## orthorhombic La2Ag3Au4 in Fmmm
r2SCAN results
ratio of absorption cross-section to particle volume for a small sphere suspended in water at wavelengths of 400 to 700 nm: 23 μm²/μm³
ratio of absorption cross-section to particle volume for a small sphere suspended in water at wavelengths of 700 to 1350 nm: 6.4 μm²/μm³

## ullmannite-type PdSbTe
r2SCAN results
ratio of absorption cross-section to particle volume for a small sphere suspended in water at wavelengths of 400 to 700 nm: 11 μm²/μm³
ratio of absorption cross-section to particle volume for a small sphere suspended in water at wavelengths of 700 to 1350 nm: 5.4 μm²/μm³

## tetragonal Ti2Ni9Zn in P4/mmm
r2SCAN results
ratio of absorption cross-section to particle volume for a small sphere suspended in water at wavelengths of 400 to 700 nm: 9.2 μm²/μm³
ratio of absorption cross-section to particle volume for a small sphere suspended in water at wavelengths of 700 to 1350 nm: 2.0 μm²/μm³

## rhombohedral Pd2Si in R-3m
r2SCAN results
ratio of absorption cross-section to particle volume for a small sphere suspended in water at wavelengths of 400 to 700 nm: 23 μm²/μm³
ratio of absorption cross-section to particle volume for a small sphere suspended in water at wavelengths of 700 to 1350 nm: 6.5 μm²/μm³